Simulation summary

Task: estimate the r2SCAN result for Zr2Ni3Al9 [C2/c].
Answer: Zr 4d PDOS at EF (states/eV/Zr atom) 1.05, Ni 3d PDOS at EF (states/eV/Ni atom) 0.36 and Al 3p PDOS at EF (states/eV/Al atom) 0.17

Q: What does r2SCAN, an upper bound give for wurtz-stannite Cu2MgSiSe4?
A: The energy gain from the polar distortion is 227.3 meV per atom.

Q: What does optB88-vdW give for Cu3Au-type Pt3In (+2.25% uniaxial strain along [111], other dimensions held)?
A: The lowest zone-center optical phonon frequency (negative if imaginary) is 82.73 cm⁻¹.

Q: What does HSE06 give for CaSn2Se3 [P-3m1]?
A: The calculated direct gap Eg,dir is 0.627 eV.

Q: What does r2SCAN with spin–orbit coupling give for CB electrons in monoclinic RhBi2 (remark: The undoped crystal's own electrons and holes change the coefficient by 10 μV/K or more up to 10²⁰ per cm³ at 300 K, up to 10²⁰ at 600 K and up to 10²¹ at 900 K, and the second set's often at heavier doping and lower temperature too. Those values, of which some even have their sign reversed, hang on the overlap, and on giving electrons and holes the same relaxation time. HSE06 gives these bands no gap)?
A: The 300 K Seebeck coefficient when doped to 1e+18 carriers per cubic centimeter is 18 uV/K, the 300 K Seebeck coefficient when doped to 1e+19 carriers per cubic centimeter is 14 uV/K, the 300 K Seebeck coefficient when doped to 1e+20 carriers per cubic centimeter is -20 uV/K and the 300 K Seebeck coefficient when doped to 1e+21 carriers per cubic centimeter is -46 uV/K.

Q: What does r2SCAN+rVV10 give for C13H13F3N2O2 [P-1]?
A: The me* (2° from a*) is 32 m_e.

Q: What does r2SCAN+rVV10 give for RbCeTiSe4 [P21/m]?
A: The convex hull distance ΔE_hull is 27 meV per atom, the cohesive energy is 4.67 eV atom⁻¹ and the ρ is 4.57 g/cm3.

Q: What does r2SCAN+D3(BJ) give for V2Se3 [C2/m] (+1.6% uniaxial strain along [010])?
A: The strain energy Es is 2.641 meV per atom and the uniaxial stress (tension positive) is 2.722 GPa.

Q: What does HSE06 give for MgMo3S4 [P-1]?
A: The calculated min. direct gap is 2.00 eV.

Task: estimate the r2SCAN result for Sr2AgAl3 [Cm].
Answer: r2SCAN resistivity of a square wire of width 8 nm at room temperature, including any spin-orbit correction 47.7 μΩ·cm, τ_Drude (300 K, r2SCAN, SOC-corrected where applicable) 8.1 fs, phonon contribution to the resistivity at 77 K from Ziman's formula with the r2SCAN functional and any spin-orbit coupling (SOC) correction 8.02 μΩ·cm, r²SCAN intraband plasma frequency with spin-orbit coupling correction, if any 3.52 eV, temperature coefficient of the phonon-limited resistivity at room temperature (r2SCAN, with any spin-orbit correction) 0.361 % per K and r2SCAN electrical resistivity anisotropy ratio (max/min, including any SOC correction) 2.82

Task: estimate the PET-MAD-S 1.6 (machine-learned potential) result for Na2CaHfTe4 [P2/m].
Answer: lowest zone-center optical phonon frequency (negative if imaginary) 42.07 cm⁻¹

Task: estimate the r2SCAN result for Sc3Ga3Al [C2/m].
Answer: zz component of the Al electric-field-gradient tensor in its principal axis system 1.37 ×10²¹ V/m², Al quadrupolar asymmetry parameter ηQ 0.66, magnitude of CQ(Al) 4.86 MHz and position of the highest-frequency peak in the aluminum NQR spectrum 1.36 MHz

Task: estimate the r2SCAN with hybrid band edges result for an a-Hf0.9Al0.1O1.95/GaN gate stack (remark: a learned potential made the glass; this method failed a lab check: barrier for electrons).
Answer: conduction band step from the semiconductor to the insulator 1.87 eV

Task: estimate the r2SCAN result for Ti2IrPtCu2Al2 [P-4m2].
Answer: DOS within ~0.2 eV of EF 0.598 states/eV per atom

Q: What does r2SCAN give for Ni2InTe [Pbcm]?
A: The average net Bader charge per Ni atom is -0.19 e, the average net Bader charge per In atom is 0.46 e and the average net Bader charge per Te atom is -0.09 e.

Q: What does r2SCAN+rVV10 give for NbAsO4 [P-1]?
A: The linear pressure coefficient of Eg is -81.9 meV/GPa, the calculated dE_g/d ln V is 1.90 eV, the calculated volume deformation potential of the minimum direct band gap is 2.18 eV and the bulk modulus −V(∂P/∂V) is 23.2 GPa.